Calculated properties

| crystal | space group | case | theory | remark | result | measured |
|---|---|---|---|---|---|---|
| ordered CsLaZn0.5Cd0.5S3 | Amm2 | - | r2SCAN+D4 | doubtful: it includes the strain energy of another functional's geometry | formation energy -1.80 eV/atom | - |
| Mg2Sb | P4/nmm | - | r²SCAN | - | absorption of a small sphere in water (400 to 700 nm) 13 μm²/μm³; absorption of a small sphere in water (700 to 1350 nm) 10 μm²/μm³ | - |
| Pt3Cu3In2 | Pmmm | - | r²SCAN | - | unscreened plasma energy of free electrons 5.31 eV; least unscreened plasma energy over polarisations 4.31 eV; plasmonic quality −ε1/ε2 at 633 nm 0.48; sunlight absorbed by an opaque piece 34 %; daylight through a 10 nm film 28 %; width of hyperbolic range 0.00 eV | - |
| Al2Sr3As4 | C2/c | under biaxial strain of -0.75% in the (100) plane | r2SCAN+D3(BJ) | - | computed band gap 1.51 eV | - |
| IrRuLaGe2 | I-4m2 | - | r²SCAN | - | plasma frequency 4.14 eV; rms Fermi velocity 5.03 ×10⁵ m/s; resistivity times mean free path 16.2 ×10⁻¹⁶ Ω m²; lowest plasma frequency 3.18 eV; highest plasma frequency 5.57 eV; resistivity times mean free path along best axis 9.32 ×10⁻¹⁶ Ω m² | - |
| (10-1) Sb2AsSe2 surface | C2/m | Sb termination above Se and As, from the bulk band edges | r2SCAN+rVV10 | - | surface electron affinity 4.06 eV | - |
| RuPS | P21/c | H interstitial defect | DD-RSH-CAM | - | transition level above valence band (+1/0) 0.70 eV; transition level below conduction band (+1/0) 0.34 eV; transition level above valence band (0/-1) 0.89 eV; transition level below conduction band (0/-1) 0.15 eV | - |
| Cu2LaP2 | I4/mmm | - | HSE06 | doubtful: it includes the strain energy of another functional's geometry | formation energy -0.81 eV/atom | - |
| ZnSb2O6 | P42/mnm | missing Sb atom | r2SCAN with HSE06 band edges | - | unpaired electrons (charge +1) 0.00; unpaired electrons (charge 0) 1; unpaired electrons (charge -1) 0.00; unpaired electrons (charge -3) 2 | - |
| Ca(H2PO4)2·H2O | P-1 | - | r2SCAN and r2SCAN+rVV10 | - | electronic permittivity 2.35; ionic permittivity 3.29; refractive index 1.53; birefringence 0.046; reflectance below the gap 0.044; electronic polarisability 13.6 Å³ per formula unit | refractive index = 1.5292 |
| CaS2 | Cmcm | - | SevenNet-l3i5 (machine-learned potential) | - | volume 23.7 Å³/atom | - |
| SnY4Te4 | C2/m | - | HSE06 with spin–orbit coupling | - | undoped Seebeck coefficient (300 K) -38 μV/K; undoped Seebeck coefficient (600 K) -51 μV/K; undoped Seebeck coefficient (900 K) -55 μV/K | - |
| ordered CdSe0.5S0.5 | P-4m2 | F substituting for Se | DD-RSH-CAM | further charges may be stable | transition level above valence band (+1/-1) 2.23 eV; transition level below conduction band (+1/-1) 0.04 eV | - |
| NiYGe | Pnma | - | r²SCAN | - | plasma frequency 3.54 eV; rms Fermi velocity 3.95 ×10⁵ m/s; resistivity times mean free path 16.3 ×10⁻¹⁶ Ω m²; lowest plasma frequency 3.09 eV; highest plasma frequency 4.27 eV; resistivity times mean free path along best axis 10.9 ×10⁻¹⁶ Ω m² | - |
| C12H22CaO14 | C2 | - | r2SCAN+rVV10 | - | energy above hull 182 meV/atom; cohesive energy 4.59 eV/atom; density 1.81 g/cm³ | - |
| SnCrSe3 | R-3 | - | HSE06 | - | computed least direct gap 1.42 eV; computed band gap with spin-orbit coupling 0.90 eV | - |
| FeCuBi2O6 | R3 | - | r2SCAN+U and HSE06 | - | elastic constant (C11) 233 GPa; elastic constant (C12) 121 GPa; elastic constant (C13) 63.0 GPa; elastic constant (C33) 166 GPa; elastic constant (C44) 56.1 GPa; elastic constant (C14) 13.5 GPa | - |
| ordered Zn0.5Cd0.5SiP1.5As0.5 | P1 | - | vdW-DF3-opt2 | doubtful | mean electron effective mass 0.49 m_e | - |
| GeTe2 | P63/mmc | - | r2SCAN+D4 | - | density 5.70 g/cm³; energy above competing phases 162 meV/atom; states at Fermi level 0.61 per eV per atom | - |
| Mg3Sb2 | P-3m1 | Cu substituting for Mg, 2d position, fractional coordinates 1/3, 2/3, 0.37, growth conditions that best promote this defect | r2SCAN+rVV10 with HSE06 band edges | - | formation energy with Fermi level at valence band top (charge 0) 0.92 eV; formation energy with Fermi level at valence band top (charge -1) 0.92 eV | - |
| IrNi7 | Fm-3m | - | r²SCAN | - | mean Bader charge (Ni) 0.09 e; mean Bader charge (Ir) -0.61 e | - |
| ZnHg2Te3 | Cc | - | HSE06 with spin–orbit coupling | - | undoped Seebeck coefficient (third, 300 K) -515 μV/K; undoped Seebeck coefficient (third, 600 K) -248 μV/K; undoped Seebeck coefficient (third, 900 K) -164 μV/K | - |
| Fe-langasite Fe3Sr3SbSi2O14 | - | - | r2SCAN+U | - | hole mass (in the ab plane) 5.2 m_e; hole mass (along c) 4.0 m_e | - |
| Hf3Zr2S2Se8 | - | sheet | PBEsol | - | electron affinity 5.14 eV | - |
| Ca5(BO3)3F | Cm | Ca vacancy, site 4b at 0.11 0.38 0.29, in the growth that favours it most | r2SCAN with HSE06 band edges | - | formation energy with Fermi level at valence band top (charge +2) 2.83 eV; formation energy with Fermi level at valence band top (charge +1) 2.96 eV; formation energy with Fermi level at valence band top (charge -1) 4.35 eV; formation energy with Fermi level at valence band top (charge -2) 6.29 eV | - |
| C2H3AuClN | P21/m | - | r2SCAN+D3(BJ) | without LO-TO splitting | highest zone-center phonon frequency 3117 cm-1 | - |
| Al2Rh | Fm-3m | - | vdW-DF-cx | - | computed band gap 0.00 eV | - |
| Ag5BiF8 | I-4m2 | - | r²SCAN | has imaginary modes | highest polar longitudinal frequency 339 cm-1 | - |
| delafossite ScCuO2 | R-3m | - | r²SCAN | - | nearest neighbours (Cu–O) 1.82 Å; nearest neighbours (Sc–O) 2.12 Å | - |
| RbPb2CeBr8 | P2/m | - | HSE06 | - | computed band gap 3.85 eV | - |
| Zn2Ir4FeGe | P4/mmm | - | r²SCAN | metallic, and in good metals electrons carry most of the heat | bulk over shear modulus 2.41; longitudinal sound speed 4.96 km/s; transverse sound speed 2.56 km/s; mean sound speed 2.87 km/s; Debye temperature 358 K; minimum lattice thermal conductivity 0.99 W/(m K) | - |
| GeTa2O6 | Cc | missing Ge atom | r2SCAN with HSE06 band edges | - | unpaired electrons (charge +2) 0.00; unpaired electrons (charge -1) 1; unpaired electrons (charge -2) 0.00 | - |